Calculated properties

Calculations on Ba3OTe2 (Pnma) (at a temperature of 300 K) with r2SCAN+rVV10 yield a median phonon group velocity (heat-carrying modes, minimum-κ direction) of 1.3 km/s and a median lifetime of phonons carrying heat along the worst-conducting direction of 16 ps.
Calculations on WMo3Se2S6 (P-6m2) (at 300 K) with r2SCAN+rVV10 yield a median phonon group velocity (heat-carrying modes, κ_max direction) of 2.7 km/s and a median heat-carrier lifetime in the most thermally conductive direction of 46 ps.
With r2SCAN, we obtain for BaCuSi2O6 (I41/acd) (at 600 K) a median phonon group velocity (heat-carrying modes, κ_max direction) of 1.7 km/s and a median heat-carrier lifetime in the most thermally conductive direction of 0.49 ps.
Calculations on CuInMo2O8 (C2/c) (at a temperature of 300 K) with r2SCAN yield a median phonon group velocity (heat-carrying modes, minimum-κ direction) of 1.9 km/s and a median lifetime of phonons carrying heat along the worst-conducting direction of 7.6 ps.